Calculated properties

crystal & space group & system & functional & remark & result & experimental value \\
\hline
Co$_{3}$Zr$_{2}$Si$_{4}$ & Cmce & - & DFT (r2SCAN) & - & Zr 4d PDOS at E$_{F}$ (states/eV/Zr atom) 0.60; Co 3d PDOS at E$_{F}$ (states/eV/Co atom) 0.66; Si 3p PDOS at E$_{F}$ (states/eV/Si atom) 0.16 & - \\
SnTaSe$_{4}$ & C2/m & sheet, number of layers: 2 & rVV10 & - & cleaving energy 0.42 J/m² & - \\
Sn$_{2}$InPt$_{2}$PdY$_{3}$ & Amm2 & - & DFT (r2SCAN) & - & elastic constant C$_{11}$ 127 GPa; elastic constant C$_{12}$ 95.4 GPa; elastic constant C$_{13}$ 93.9 GPa; elastic constant C$_{22}$ 178 GPa; elastic constant C$_{23}$ 65.6 GPa; elastic constant C$_{33}$ 184 GPa & - \\
HgBa(211) surface & Pm-3m & - & DFT (r2SCAN) & - & γ$_{surf}$ 0.50 J/m² & - \\
PdCrLa$_{2}$As$_{2}$O$_{2}$ & P-4m2 & - & DFT (r2SCAN) & - & average Bader charge of La 2.01 e; average Bader charge of Cr 0.91 e; average Bader charge of Pd -0.42 e; average Bader charge of As -0.90 e; average Bader charge of O -1.35 e & - \\
ZrBaN$_{2}$ & P4/nmm & - & derived from AMSET without the carriers' screening of phonons (r2SCAN's bands fitted to HSE06's, with spin-orbit coupling), and from the phonons' Boltzmann equation (r2SCAN) & - & p-type zT_max at 600 K with κ$_{lat}$ extrapolated from 300 K 0.24 & - \\
hexagonal Pr (0001)/layered hexagonal MgMoN$_{2}$ (0001) & - & - & r2SCAN+rVV10 & - & minimum atom–atom distance between film and substrate 2.38 angstrom; interface dipole barrier 0.22 eV & - \\
chromic anhydride & Ama2 & electrons & r2SCAN with spin–orbit coupling & The electrons are so heavy that they may hop rather than move in bands, which the calculation assumes & max. power factor/τ (T = 300 K) 16 ×10¹⁰ W/(m K² s); max. power factor/τ (T = 600 K) 20 ×10¹⁰ W/(m K² s); max. power factor/τ (T = 900 K) 21 ×10¹⁰ W/(m K² s) & - \\
AlSr$_{2}$BaO & P4/mmm & - & DFT (LDA) & - & E$_{f}$ -1.41 eV atom⁻¹ & - \\
Be$_{2}$BO$_{3}$F & R-3c & - & DFT (r2SCAN) & - & m$_{h}$ (∥ ab) 1.8 m0; hole effective mass along the c axis 5.0 m0 & - \\
Mg2Hf2Pt3 & R-3m & (10-11) surface, 7.8 Å film & DFT (r2SCAN) & - & density of states within about 0.2 eV of the Fermi energy 0.441 states/eV per atom & - \\
carbon ditelluride & R-3c & - & DFT (PBEsol) & doubtful: it includes the strain energy of another functional's geometry & E$_{f}$ 1.31 eV atom⁻¹ & - \\
Mg5PdZn4 & P4/mmm & - & DFT (r2SCAN) & - & Pd 4d PDOS at E$_{F}$ (states/eV/Pd atom) 0.12; Zn 3d PDOS at E$_{F}$ (states/eV/Zn atom) 0.004 & - \\
Bi$_{3}$Ba$_{8}$Sb$_{2}$ & Cmmm & - & r2SCAN+rVV10 & - & net spin moment 0.07 Bohr magnetons per atom & - \\
Rh$_{2}$RuZr$_{3}$ & P4/mmm & - & DFT (r2SCAN) & - & reflectance at 450 nm 41 %; reflectance at 550 nm 41 %; reflectance at 633 nm 50 %; reflectance at 650 nm 51 % & - \\
IrPdBa$_{2}$O$_{6}$ & I4/m & - & DFT (r2SCAN) & - & hull distance 52 meV atom⁻¹; energy of cohesion 4.95 eV atom⁻¹; crystal density 7.86 g cm⁻³; formation energy with SOC -1.730 eV atom⁻¹ & - \\
C14H9BrN2O2 & P21 & - & hybrid DFT (HSE06) & - & computed energy gap 3.82 eV & - \\
Al$_{2}$Ba$_{5}$As$_{6}$ & Pbam & - & r2SCAN+rVV10 & - & V$_{zz}$(Al) 2.30 ×10²¹ V/m²; quadrupole asymmetry parameter for aluminum 0.08; Al quadrupolar coupling constant C$_{Q}$ (absolute value) 8.16 MHz; max. NQR freq. (Al) 2.44 MHz & - \\
BiZn$_{3}$I$_{3}$ & Pm & - & DFT (r2SCAN) & - & ⟨d⟩ from the Bi site to its 4 NNs 2.624 angstrom & - \\
Ca2HfSnN4 & P2/m & (10-1) surface, ending in N over CaSn, from the bulk band edges & DFT (r2SCAN) & - & surface electron affinity χ 2.30 eV & - \\
Be$_{2}$MgS$_{3}$ & Cc & $\mathrm{Li_{Mg}}$ defect & r2SCAN with HSE06 band edges & - & zero-phonon line for electron capture in charge state 0 3.14 eV; reorganization energy for electron capture by the q = 0 defect 0.53 eV; mean energy of the phonons coupled to electron capture by a center of charge 0 50 meV; Huang–Rhys factor S (lower bound, electron capture, q = 0) 10.5; classical electron capture barrier for charge state 0 3.22 eV; peak emission energy E$_{em}$ for electron capture at charge 0 (if radiative) 2.61 eV & - \\
Cd$_{2}$SeS & I-42d & - & r2SCAN+rVV10 and r2SCAN & - & strongest IR peak position 257 1/cm; integrated intensity of the strongest infrared absorption band 285 km/mol; sum of infrared (IR) band intensities 916 km/mol; ω$_{LO}$,max 290 1/cm & - \\
alpha-AlLiSiO$_{4}$ & R3 & - & DFT (r2SCAN) & - & static relative permittivity 5.2 & AlLiSiO4 (β-eucryptite): static permittivity = 5.5 (ceramic, 99% dense, sintered with 3% Li2O-GeO2 glass) \\
AlGaZnS$_{2}$O$_{2}$ & C2 & biaxially strained by +2% in the (001) plane & MACE-MPA-0 (machine-learned potential) & - & frequency of the lowest Γ-point optical mode (negative values denote imaginary frequencies) 68.53 1/cm & - \\
Ta$_{4}$SrO$_{8}$ & Cm & - & r2SCAN, for the best-conducting or the mean polarisation & above a zero of ε1 at 1.00 eV that is too damped to count & lowest plasmon energy (best-conducting or mean polarization) 15.07 eV & - \\
Sc5IrPt2 & Pbam & - & DFT (r2SCAN) & - & DOS at the Fermi level (SOC included) 0.63 per eV per atom; spin-orbit-corrected cohesive energy E$_{coh}$ 5.60 eV atom⁻¹ & - \\
a-O$_{62.5}$Al$_{25}$Si$_{12.5}$ & - & $\mathrm{Ge_{Al}}$ defect, avg. over sites & DFT (r2SCAN) & the same calculation in HSE06 failed its lab check; a learned potential made the glass & (+1/0) CTL above the VBM 2.76 eV; (0/-1) CTL above the VBM 2.38 eV; (+1/-1) CTL above the VBM 2.57 eV & - \\
ordered Hf$_{0.5}$Zr$_{0.5}$O$_{2}$ & Pc & $\mathrm{V_{Hf}}$-$\mathrm{W_{Hf}}$, modeled as an ordered alloy & hybrid DFT (HSE06) & W_Hf–v_Hf can rearrange into a lower defect; a level of W_Hf–v_Hf may be missing & total magnetization for charge state q = -2 0 μ_B; total magnetization for charge state q = -3 1 μ_B & - \\
Tb$_{5}$Sb$_{3}$ & P6$_{3}$/mcm & 121Sb Mössbauer spectrum & r2SCAN+rVV10 & - & Sb isomer shift δ (vs. InSb) 1.64 mm/s; nuclear quadrupole coupling constant of antimony -2.93 mm/s; V$_{zz}$(Sb) 6.69 ×10²¹ V/m²; quadrupole asymmetry parameter for antimony 0.28 & - \\
C$_{8}$HKN$_{4}$O$_{2}$ & P2$_{1}$/c & - & r2SCAN+rVV10 & - & m* of holes at 8° from the c-axis 3.9 m0; hole effective mass along the b axis 7.8 m0; hole effective mass at 8° from the a* axis 14 m0 & - \\
C$_{20}$H$_{12}$Cl$_{2}$N$_{4}$O$_{4}$ & Cc & - & SevenNet-l3i5+D3(BJ) (machine-learned potential) & - & E$_{f}$ -0.19 eV atom⁻¹ & - \\
Pa$_{2}$ThNa$_{2}$Te$_{6}$ & C2/m & - & r2SCAN+rVV10 & - & Th quadrupolar coupling constant C$_{Q}$ (absolute value) 168 MHz; max. NQR freq. (Th) 50.2 MHz & - \\